DFT results

When Nb2TaPdSi4 in Pm is calculated with MS2, the volume of the conventional unit cell (Z = 1) is 121.6 Å³ and the volume per atom is 15.20 Å³.
When nickel monosilicide (NiSi) in Pmmn is calculated with PBEsol, the volume of the unit cell is 45.29 Å³ and the number of formula units Z is 2.
We ran r²SCAN on tetragonal scheelite BVO in I4₁/a and found that its unit cell volume (24 atoms) is 304.8 Å³.
We ran MS0 on PtIrGe₄ in P4/mmm and found that its unit cell volume (Z = 1) is 103.6 Å³.
When PbSc₂SrO₆ in P4/mmm is calculated with PBEsol, the volume of the unit cell (Z = 1) is 136.8 Å³.
We ran PBEsol on Li₂H₄O₂BrI in Pmm2 and found that its unit cell volume (10 atoms) is 137.1 Å³.
We ran r2SCAN-L on AlB2-type yttrium diboride and found that its volume of the conventional unit cell (3 atoms) is 36.16 Å³.
We ran r2SCANh on η-AuSn4 in Ccce and found that its unit cell volume (20 atoms) is 506.4 Å³.
We ran MACE-MPA-0 (machine-learned potential) on V₃Ta₂CN₄ in P3m1 and found that its unit cell volume is 98.32 Å³ and its number of formula units Z is 1.
We ran LAK on L12 Pt₃Cr and found that its unit cell volume is 61.57 Å³, its number of atoms in the cell is 4 and its volume per atom is 15.39 Å³.
We ran LDA on AlGa₃Y₄N₈ in Pm and found that its unit-cell volume is 228.3 Å³, its number of formula units Z is 1 and its volume per atom is 14.27 Å³.
When Pt₂Se₃Te in P-3m1 is calculated with PBE+D3(BJ), the conventional cell volume is 249.1 Å³ and the number of formula units Z is 2.
We ran PBEsol on Ag₂LaKI₆ in R3 and found that its cell volume (hexagonal axes) is 1122 Å³ and its number of atoms in the cell is 30.
We ran SevenNet-0 (machine-learned potential) on Ir₅V in Amm2 and found that its conventional cell volume is 171.1 Å³ and its number of atoms in the cell is 12.
We ran SOGGA on TiTa₃C₄ in Pmmm and found that its unit cell volume is 85.28 Å³ and its number of formula units Z is 1.
We ran PBE on MoSi₂C₃ in Imm2 and found that its volume of the conventional unit cell (Z = 2) is 136.5 Å³.
We ran PBE on Ga₃Ni₂Dy in P6/mmm and found that its conventional cell volume (Z = 3) is 285.1 Å³.
When PaAgRbSe₃ in Cmcm is calculated with r2SCAN+rVV10, the unit cell volume is 690.7 Å³ and the number of formula units Z is 4.
When potassium aurate (KAuO₂) in Cmcm is calculated with r²SCAN, the cell volume is 304.9 Å³, the number of formula units Z is 4 and the volume per atom is 19.06 Å³.
We ran RPBE on erbium (Er) in P6₃/mmc and found that its unit cell volume is 64.48 Å³ and its number of atoms in the cell is 2.
When RhZr₄ in I4/m is calculated with r²SCAN, the cell volume (Z = 2) is 207.5 Å³.
When MoWO₆ in Pmn2₁ is calculated with PBE, the unit cell volume is 228.3 Å³, the number of formula units Z is 2 and the volume per atom is 14.27 Å³.
When Sb5B24O2N22Br6F in P1 is calculated with r2SCAN+rVV10, the unit cell volume (60 atoms) is 862.2 Å³.
When MoCaF₆ in Fm-3m is calculated with r²SCAN, the unit cell volume (Z = 4) is 596.9 Å³.